Simulation summary

crystal & symmetry & functional & result \\
\hline
Sr$_3$Sc$_2$In$_9$ & #71 & DFT (r2SCAN) & bare Drude plasma energy 2.78 eV; unscreened plasma energy (minimum over polarisation directions) 2.63 eV; lowest-energy plasmon 11.34 eV; fraction of incident sunlight absorbed by an opaque specimen 43 %; visible light transmittance of a 10 nm film 21 %; spectral width of the indefinite-permittivity range 0.00 eV \\
ScAu$_4$In & #65 & DFT (r2SCAN) & bare Drude plasma energy 5.01 eV; unscreened plasma energy (minimum over polarisation directions) 4.65 eV; lowest-energy plasmon 11.03 eV; fraction of incident sunlight absorbed by an opaque specimen 41 %; visible light transmittance of a 10 nm film 20 %; spectral width of the indefinite-permittivity range 0.00 eV \\
Ba$_2$InSbAs & #11 & r²SCAN+rVV10 & bare Drude plasma energy 1.53 eV; unscreened plasma energy (minimum over polarisation directions) 1.07 eV; lowest-energy plasmon 10.28 eV; fraction of incident sunlight absorbed by an opaque specimen 66 %; visible light transmittance of a 10 nm film 41 %; spectral width of the indefinite-permittivity range 0.03 eV \\
Hf$_2$SbSe$_2$ & #166 & r²SCAN+rVV10 & bare Drude plasma energy 3.05 eV; unscreened plasma energy (minimum over polarisation directions) 0.81 eV; lowest-energy plasmon 18.51 eV; interband absorption onset energy 0.41 eV; fraction of incident sunlight absorbed by an opaque specimen 60 %; visible light transmittance of a 10 nm film 44 % \\
SrLaSn$_2$ & #123 & DFT (r2SCAN) & bare Drude plasma energy 4.83 eV; unscreened plasma energy (minimum over polarisation directions) 3.31 eV; lowest-energy plasmon 11.95 eV; quasi-static Q$_{LSPR}$ (−ε$_1$/ε$_2$) at 633 nm 0.05; fraction of incident sunlight absorbed by an opaque specimen 44 %; visible light transmittance of a 10 nm film 29 % \\
TiIrCuZn & #119 & DFT (r2SCAN) & bare Drude plasma energy 2.85 eV; unscreened plasma energy (minimum over polarisation directions) 2.72 eV; lowest-energy plasmon 14.71 eV; fraction of incident sunlight absorbed by an opaque specimen 43 %; visible light transmittance of a 10 nm film 18 %; spectral width of the indefinite-permittivity range 0.00 eV \\
V$_4$AlGeC$_2$ & #187 & DFT (r2SCAN) & bare Drude plasma energy 3.80 eV; unscreened plasma energy (minimum over polarisation directions) 1.66 eV; lowest-energy plasmon 19.19 eV; fraction of incident sunlight absorbed by an opaque specimen 46 %; visible light transmittance of a 10 nm film 26 %; spectral width of the indefinite-permittivity range 0.00 eV \\
Sc5HfRh6 & Cmmm & DFT (r2SCAN) & bare Drude plasma energy 4.74 eV; unscreened plasma energy (minimum over polarisation directions) 4.68 eV; lowest-energy plasmon 11.40 eV; quasi-static Q$_{LSPR}$ (−ε$_1$/ε$_2$) at 633 nm 0.44; fraction of incident sunlight absorbed by an opaque specimen 44 %; visible light transmittance of a 10 nm film 46 % \\